DFT results

WRhIr2 (space group Ama2, no. 40) by DFT (r2SCAN) -> mean Bader basin volume (W) 12.3 Å³, mean Bader basin volume (Rh) 13.8 Å³, mean Bader basin volume (Ir) 15.6 Å³